Calculated properties

According to r²SCAN, Ni14IrGa (space group Amm2) has an energy above the convex hull of 38 meV/atom, an atomization energy per atom of 4.73 eV atom⁻¹, a N(E_F) of 1.14 per eV per atom, a bare linear specific-heat coefficient γ_b of 43.0 mJ/(mol K²), a volumetric mass density of 10.22 g/cm3 and an E_form (SOC) of -0.034 eV atom⁻¹.